{"formula": "sulphur", "sg": "Pnnm, #58", "xc": "r2SCAN+D3(BJ)", "conduction-band effective mass [m_e]": 0.90}
{"formula": "FrAcO2", "sg": "P63/mmc, #194", "xc": "r²SCAN", "average net Bader charge per Fr atom [e]": 0.79, "average net Bader charge per Ac atom [e]": 2.18, "average net Bader charge per O atom [e]": -1.49}
{"formula": "Y6IrO12", "sg": "R-3, #148", "xc": "r2SCANh", "formation enthalpy [eV/atom]": -3.27}
{"formula": "CaSc2S4", "sg": "Pnma, #62", "case": "Ca interstitial, at the defect's most favorable μ limit", "xc": "r2SCAN with HSE06 band edges", "remark": "further charges may be stable", "formation energy (EF = Eg/2) [eV]": 2.58}
{"formula": "a-InGaZnO4", "case": "point defect Os_{In}, averaged over sites", "xc": "HSE", "remark": "this method missed its lab check; a learned potential made the glass; often inside a band", "vertical trap level above the valence band edge for q = +2 → +3 [eV]": -0.07, "vertical (Franck–Condon) +2 → +3 transition level below the CBM [eV]": 2.76, "vertical trap level above the valence band edge for q = +2 → +1 [eV]": 2.83, "vertical (Franck–Condon) +2 → +1 transition level below the CBM [eV]": -0.18, "vertical trap level above the valence band edge for q = -1 → 0 [eV]": 2.96, "vertical (Franck–Condon) -1 → 0 transition level below the CBM [eV]": -0.24}
{"formula": "KBaI2Br", "sg": "Cmcm, #63", "xc": "r2SCAN+rVV10", "Br 4p electron count per atom (filled states)": 5.8, "barycentre of the filled part of the Br 4p band referenced to the valence band edge Ev [eV]": -1.60}
{"formula": "CaCuAuSn2", "sg": "P2/m, #10", "case": "1/1 SL", "xc": "r²SCAN", "calculated electronic band gap [eV]": 0.00}
{"formula": "La3Pd7P4", "sg": "C2/m, #12", "xc": "r²SCAN", "minimum Pd–P interatomic distance [Å]": 2.41, "minimum La–Pd interatomic distance [Å]": 2.79, "minimum La–P interatomic distance [Å]": 3.05}